Zn2TaN3 [Cmc21] by r2SCAN -> unit cell volume (24 atoms) 301.9 Å³, volume per atom 12.58 Å³
Na2TlAlTe4 [I-42m] by r2SCAN+rVV10 -> unit cell volume 480.3 Å³, number of formula units Z 2
Sc6AsS5 [C2/m] by PBEsol -> unit cell volume (Z = 2) 420.2 Å³
FeCo [R-3m] by SevenNet-l3i5 (machine-learned potential) -> unit cell volume (hexagonal axes) 66.24 Å³, number of atoms in the cell 6
molybdenum hemicarbide [Pnma] by PBEsol -> unit cell volume (12 atoms) 146.0 Å³
PbSi5C6 [P3m1] by SevenNet-l3i5+D3(BJ) (machine-learned potential) -> unit cell volume 136.9 Å³, number of formula units Z 1, volume per atom 11.41 Å³
TaAsO [P21/c] by HSE06 -> unit cell volume 183.8 Å³, number of atoms in the cell 12
CaPd2Ge2 [I4/mmm] by PBEsol -> unit cell volume (Z = 2) 184.1 Å³, volume per atom 18.41 Å³
V2WRh9 [P4/mmm] by r2SCAN -> unit cell volume (12 atoms) 163.9 Å³
Cu2GaAlSe4 [I-42m] by MACE-MPA-0 (machine-learned potential) -> unit cell volume 358.7 Å³, number of formula units Z 2, volume per atom 22.42 Å³
TiWN2 [R-3m] by PET-OMat-S (machine-learned potential) -> unit cell volume (hexagonal axes, Z = 3) 119.4 Å³
Zn3Al3SbAs2Se3 [Cm] by PET-MAD-S 1.6 (machine-learned potential) -> unit cell volume (Z = 2) 574.2 Å³